Within DFT (r2SCAN), monoclinic Sc6SnAs2S3 (C2/m, No. 12) is found to have a states at the Fermi level per eV per atom of its element (Sc 3d) of 0.59, a states at the Fermi level per eV per atom of its element (Sn 5s) of 0.003, a states at the Fermi level per eV per atom of its element (Sn 5p) of 0.30, a states at the Fermi level per eV per atom of its element (As 4s) of 0.003, a states at the Fermi level per eV per atom of its element (As 4p) of 0.070 and a states at the Fermi level per eV per atom of its element (S 3p) of 0.057.
Au2CuAl (Fm-3m) was studied in DFT (r2SCAN), where its states at the Fermi level per eV per atom of its element (Au 5d) equals 0.074, its states at the Fermi level per eV per atom of its element (Cu 3d) equals 0.093 and its states at the Fermi level per eV per atom of its element (Al 3p) equals 0.35.
Within DFT (r2SCAN), tetragonal Sr2LaRh4Sn3 (P-4m2, No. 115) is found to have a states at the Fermi level per eV per atom of its element (Sr 4d) of 0.35, a states at the Fermi level per eV per atom of its element (La 5d) of 0.34, a states at the Fermi level per eV per atom of its element (La 4f) of 0.054, a states at the Fermi level per eV per atom of its element (Rh 4d) of 0.45, a states at the Fermi level per eV per atom of its element (Sn 5s) of 0.020 and a states at the Fermi level per eV per atom of its element (Sn 5p) of 0.47.
tetragonal CeNiB4 (I4/mmm, No. 139) was studied in DFT (r2SCAN), where its states at the Fermi level per eV per atom of its element (Ce 5d) equals 0.53, its states at the Fermi level per eV per atom of its element (Ce 4f) equals 1.92, its states at the Fermi level per eV per atom of its element (Ni 3d) equals 0.92 and its states at the Fermi level per eV per atom of its element (B 2p) equals 0.17.
Within DFT (r2SCAN), cubic LaPd3S4 (Pm-3n, No. 223) is found to have a states at the Fermi level per eV per atom of its element (La 5d) of 0.018, a states at the Fermi level per eV per atom of its element (La 4f) of 0.080, a states at the Fermi level per eV per atom of its element (Pd 4d) of 0.54 and a states at the Fermi level per eV per atom of its element (S 3p) of 0.31.
Within DFT (r2SCAN), orthorhombic Pd6Pt5In (Cmmm, No. 65) is found to have a states at the Fermi level per eV per atom of its element (Pd 4d) of 1.20, a states at the Fermi level per eV per atom of its element (Pt 5d) of 1.31, a states at the Fermi level per eV per atom of its element (In 5s) of 0.074 and a states at the Fermi level per eV per atom of its element (In 5p) of 0.15.
Within DFT (r2SCAN), tetragonal ordered Ta0.5Nb0.5Mn (P4/mmm, No. 123) is found to have a states at the Fermi level per eV per atom of its element (Ta 5d) of 0.14, a states at the Fermi level per eV per atom of its element (Nb 4d) of 0.16 and a states at the Fermi level per eV per atom of its element (Mn 3d) of 0.24.
Within DFT (r2SCAN), orthorhombic CaLa2PtAl3Ge2 (Amm2, No. 38) is found to have a states at the Fermi level per eV per atom of its element (Ge 4p) of 0.16.
Within DFT (r2SCAN), rhombohedral CuAu3Zn4 (R-3m, No. 166) is found to have a states at the Fermi level per eV per atom of its element (Cu 3d) of 0.058, a states at the Fermi level per eV per atom of its element (Au 5d) of 0.056 and a states at the Fermi level per eV per atom of its element (Zn 3d) of 0.005.
Within r²SCAN+rVV10, monoclinic La6Bi2SbSe3 (C2/m, No. 12) is found to have a states at the Fermi level per eV per atom of its element (La 5d) of 0.66, a states at the Fermi level per eV per atom of its element (La 4f) of 0.13, a states at the Fermi level per eV per atom of its element (Bi 6s) of 0.002, a states at the Fermi level per eV per atom of its element (Bi 6p) of 0.12, a states at the Fermi level per eV per atom of its element (Sb 5s) of 0.002 and a states at the Fermi level per eV per atom of its element (Sb 5p) of 0.097.
monoclinic Ba5GaI5 (C2/m, No. 12) was studied in r²SCAN+rVV10, where its states at the Fermi level per eV per atom of its element (Ba 5d) equals 0.25, its states at the Fermi level per eV per atom of its element (Ga 4s) equals 0.002, its states at the Fermi level per eV per atom of its element (Ga 4p) equals 0.83 and its states at the Fermi level per eV per atom of its element (I 5p) equals 0.013.
orthorhombic TlCuZrTeS2 (Cmcm, No. 63) was studied in r²SCAN+rVV10, where its states at the Fermi level per eV per atom of its element (Tl 6s) equals 0.001, its states at the Fermi level per eV per atom of its element (Tl 6p) equals 0.042, its states at the Fermi level per eV per atom of its element (Cu 3d) equals 0.029, its states at the Fermi level per eV per atom of its element (Zr 4d) equals 0.18, its states at the Fermi level per eV per atom of its element (Te 5s) equals 0.001 and its states at the Fermi level per eV per atom of its element (Te 5p) equals 0.12.
Within DFT (r2SCAN), LaSc2Cu6 (P6/mmm) is found to have a states at the Fermi level per eV per atom of its element (La 5d) of 1.17, a states at the Fermi level per eV per atom of its element (La 4f) of 0.16, a states at the Fermi level per eV per atom of its element (Sc 3d) of 1.10 and a states at the Fermi level per eV per atom of its element (Cu 3d) of 0.088.
monoclinic AgBi2TeO8 (C2/m, No. 12) was studied in DFT (r2SCAN), where its states at the Fermi level per eV per atom of its element (Ag 4d) equals 0.35, its states at the Fermi level per eV per atom of its element (Bi 6s) equals 0.30, its states at the Fermi level per eV per atom of its element (Bi 6p) equals 0.036, its states at the Fermi level per eV per atom of its element (Te 5s) equals 0.023, its states at the Fermi level per eV per atom of its element (Te 5p) equals 0.036 and its states at the Fermi level per eV per atom of its element (O 2p) equals 0.26.
Within DFT (r2SCAN), tetragonal Ca2NiRuSi2 (P-4m2, No. 115) is found to have a states at the Fermi level per eV per atom of its element (Ca 3d) of 0.55, a states at the Fermi level per eV per atom of its element (Ni 3d) of 0.33, a states at the Fermi level per eV per atom of its element (Ru 4d) of 0.62 and a states at the Fermi level per eV per atom of its element (Si 3p) of 0.33.
Within DFT (r2SCAN), trigonal Sc2CoAgSn2 (P3m1, No. 156) is found to have a states at the Fermi level per eV per atom of its element (Sc 3d) of 0.64, a states at the Fermi level per eV per atom of its element (Co 3d) of 0.84, a states at the Fermi level per eV per atom of its element (Ag 4d) of 0.066, a states at the Fermi level per eV per atom of its element (Sn 5s) of 0.007 and a states at the Fermi level per eV per atom of its element (Sn 5p) of 0.27.